First-principles data

crystal	space group	system	method	remark	result
SnZnCs₂	Cmcm, #63	-	DFT (r2SCAN)	-	theoretical minimum vertical gap between the valence and conduction bands 0.87 eV; theoretical band gap in the presence of spin-orbit coupling 0.88 eV
TiZrHfTe₆	Cm, #8	-	DFT (LDA)	doubtful: it includes the strain energy of another functional's geometry	formation energy -0.78 eV per atom
PtYGe	Pnma, #62	-	DFT (r2SCAN)	-	plasma frequency 4.05 eV; √⟨v_F²⟩ 5.57 ×10⁵ m/s; ρλ 17.7 ×10⁻¹⁶ Ω m²; lowest Drude plasma frequency 3.54 eV; maximum plasma energy ħω_p 4.88 eV; ρλ product along the best axis 12.0 ×10⁻¹⁶ Ω m²
SnRh₂BaAs	I4mm, #107	-	DFT (r2SCAN)	-	average Ba Bader charge 1.30 e; average Rh Bader charge -0.45 e; average Sn Bader charge -0.01 e; average As Bader charge -0.38 e
RbGaCl4	Pnma	-	r²SCAN+rVV10 shifted to the HSE06 gap	-	energy at which direct absorption first reaches 1 per micrometre 6.19 eV; theoretical excess of the optical onset over the energy gap 0.13 eV; energy at which direct absorption first reaches 10 per micrometre 6.57 eV; α_direct at λ = 589 nm 0.00 per μm; theoretical maximum power conversion efficiency of a 0.5 μm thick solar cell from direct absorption 0.0 %
kesterite AZTS	-	-	DFT (r2SCAN)	-	Zn–S nearest-neighbor distance 2.34 Å; Sn–S nearest-neighbor distance 2.42 Å; Ag–S nearest-neighbor distance 2.55 Å
Pu₃BaK₄O₁₂	Im3̄m, #229	-	DFT (r2SCAN)	-	m_e* 3.40 m₀
Au₆Sc₂Y	C2/m, #12	-	DFT (r2SCAN)	-	formation energy -0.79 eV per atom
PtRhRuNb	Pmmm, #47	-	DFT (r2SCAN)	-	occupation n_4d per Nb atom 4.0; occupied Nb 4d band centre relative to E_F -3.33 eV; occupation n_4d per Ru atom 7.3; occupied Ru 4d band centre relative to E_F -2.62 eV; occupation n_4d per Rh atom 8.2; occupied Rh 4d band centre relative to E_F -3.12 eV
Al₄CO₄ (110) [Cmc2₁]/YAlO₃ (110) [Pnma] interface	-	-	r²SCAN+rVV10	-	work of separation 2.17 J/m²; minimum distance across the interface d_min 1.76 Å; interface dipole potential 0.30 eV
TlOs(SO4)2	C2/m	-	DFT (r2SCAN)	-	E(VB) − E(VB−1) in the spin channel of the valence-band maximum 0.21 eV
Zr₂GeSnO₈	I4̄, #82	-	DFT-PBEsol	-	static ε_r 31.6
AgRhP₂O₈	C2/m, #12	under biaxial strain of +2% in the (001) plane	PBEsol+DMFT	-	maximum PM-phase persistent d-shell moment 0.041 Bohr magnetons; largest instantaneous d-shell magnetic moment 1.078 Bohr magnetons
Cr2PdPt6	C2/m	-	DFT (r2SCAN)	-	second-order elastic constant C11 305 GPa; second-order elastic constant C12 184 GPa; second-order elastic constant C13 169 GPa; second-order elastic constant C22 311 GPa; second-order elastic constant C23 193 GPa; second-order elastic constant C33 318 GPa
IrSr₂N₂	I4/mmm, #139	(001) surface, 12.4-Å-thick slab	HSEsol	-	theoretical VBM–CBM gap 0.00 eV
Pr2O2S	P-3m1	-	DFT (r2SCAN)	without LO-TO splitting	highest phonon wavenumber at q = 0 (without LO–TO splitting) 420 cm⁻¹
PtLa₂Ca	Cmcm, #63	-	DFT (r2SCAN)	-	plasma frequency 2.45 eV; √⟨v_F²⟩ 2.90 ×10⁵ m/s; ρλ 25.5 ×10⁻¹⁶ Ω m²; lowest Drude plasma frequency 2.18 eV; maximum plasma energy ħω_p 2.59 eV; ρλ product along the best axis 22.3 ×10⁻¹⁶ Ω m²
LaSrO₄	Cm, #8	under biaxial strain of +2.25% in the (100) plane	DFT-PBEsol	-	softest optical mode frequency at q = 0 (negative if unstable) 98.23 cm⁻¹
Zn₂RaO₃	I4/mmm, #139	-	DFT (r2SCAN)	-	hole effective mass in the ab plane 0.76 m₀
Al₂TaSc	Pmmm, #47	-	DFT (r2SCAN)	-	real part of the dielectric function at 633 nm 0.37; dielectric loss factor ε″ at 633 nm wavelength 18
Ag2InGa	R-3m	-	DFT (r2SCAN)	-	bandwidth of hyperbolic dispersion 0.00 eV; mean ε2 over 800–2500 nm (interband only, no Drude term) 29
InAu₂Mg₃	P3̄m1, #164	-	DFT (r2SCAN)	-	modulus of rigidity (G) 23 GPa; Young's modulus 62 GPa
Pd₃AgS₄	P4₂/m, #84	-	DFT (r2SCAN)	-	average Ag Bader charge 0.51 e; average Pd Bader charge 0.40 e; average S Bader charge -0.43 e
Ca2RhSbO6	P21/c	-	DFT (r2SCAN)	-	occupation n_2p per O atom 5.1; occupied O 2p band center relative to the valence band maximum -3.66 eV
H₃OAsF₆	P1̄, #2	-	r²SCAN+rVV10	-	E_hull 0.0 meV per atom; E_coh per atom 3.59 eV per atom; theoretical density 3.25 g/cm3
Cd₂Cr₂C	P3̄m1, #164	-	DFT (r2SCAN)	-	theoretical density 7.66 g/cm3; decomposition energy (negative if stable) 37 meV per atom; E_coh per atom 3.31 eV per atom; DOS at the Fermi level 0.34 per eV per atom
BaCdAsF	P4/nmm	-0.75% uniaxial strain along [001]	DFT-PBEsol	-	directionally averaged hole effective mass (harmonic mean) 0.348 m₀; E_strain 0.175 meV per atom; uniaxial normal stress (compression negative) -0.305 GPa
SnAuPd₄	C2/m, #12	uniaxial strain ∥ [001]: +1.5%, transverse dimensions constant	SevenNet-0 (machine-learned potential)	-	softest optical mode frequency at q = 0 (negative if unstable) 63.57 cm⁻¹
VPt₃–GaN (101̄0) interface	-	-	r²SCAN with HSE06 band edges	this method failed its lab check	n-type Schottky barrier 0.72 eV; p-type Schottky barrier 2.43 eV
C₁₅H₁₂Cl₂N₂O₂	P1̄, #2	-	r²SCAN+rVV10 shifted to the HSE06 gap	-	refractive index n (λ → ∞) 1.88; high-frequency dielectric constant ε_∞ 3.55; index of refraction at 589 nm 1.99; long-wavelength Δn 0.635; double refraction for 589 nm light 0.812; Abbe number (ν_d) 9.5
InRu₂Nb	I4/mmm, #139	-	PET-OMAD-S (machine-learned potential)	-	maximum phonon frequency at Γ (simulation cell) 238.8 cm⁻¹
PdCoAgO₄	Imma, #74	600 K	r²SCAN+U	-	a-axis phonon thermal conductivity κ_ph 4.8 W/m·K; κ_ph ∥ b 5.6 W/m·K; lattice thermal conductivity along [001] 4.1 W/m·K